First-principles data

Crystal & Symmetry & Case & Method & Remark & Result \\
\hline
LaScPd2Si2 & P-3m1 & - & r²SCAN & metallic, and in good metals electrons carry most of the heat & ratio of bulk modulus to shear modulus 2.00; speed of sound (longitudinal) 5.41 km s⁻¹; sound velocity v$_{T}$ (shear mode) 2.97 km s⁻¹; Debye velocity 3.31 km s⁻¹; Debye temperature 367 K; glass limit of κ$_{lat}$ 0.88 W/mK \\
B$_{2}$PAs & P-4m2 & under 8 GPa & r²SCAN & - & wavenumber of the lowest-lying optical phonon at the Brillouin zone centre (negative if imaginary) 260.7 cm^-1; Tr(κ$_{L}$)/3 at room temperature 522.0 W/mK; phonon thermal conductivity κ$_{ph}$ in the plane normal to c at room temperature 558.3 W/mK; c-axis lattice thermal conductivity at room temperature 449.5 W/mK; direction-averaged lattice contribution to the thermal conductivity at room temperature with every element isotopically pure 567.0 W/mK \\